Calculated properties

## Rh in R-3m
SCAN results
volume of the conventional unit cell (hexagonal axes, 9 atoms): 121.7 Å³

## AcFeSi in P4/nmm
r2SCAN+rVV10 results
unit-cell volume (6 atoms): 133.4 Å³
volume per atom: 22.23 Å³

## Pt2In3 in P63/mmc
r²SCAN results
cell volume V: 214.5 Å³
number of atoms in the cell: 10
volume per atom: 21.45 Å³

## BeSeTe<sub>3</sub>Zn<sub>3</sub> in Amm2
PET-MAD-S 1.6 (machine-learned potential) results
cell volume V (16 atoms): 408.7 Å³
volume per atom: 25.54 Å³

## O<sub>4</sub>Pd<sub>3</sub>Tl in Fm-3m
GGA-PBE results
unit cell volume: 917.8 Å³
number of formula units Z: 8

## HgKNaTe in F-43m
HSE results
unit-cell volume: 519.2 Å³
number of formula units Z: 4

## NaZn4SnAs2 in R-3m
r²SCAN results
conventional cell volume (hexagonal axes, 24 atoms): 509.3 Å³

## Br<sub>7</sub>IMg<sub>2</sub>Ta<sub>2</sub> in Cm
BEEF-vdW results
unit cell volume: 701.9 Å³
number of formula units Z: 2